First-principles data

| formula | functional | gate voltage [V] | capacitance-equivalent thickness [nm] |
|---|---|---|---|
| H/Si<sub>2</sub>/Cl under 1% tensile strain at a hole density of 1.25×10¹³ cm⁻² | Quantum ESPRESSO (PBE, charged gate) | -1.20 | 1.74 |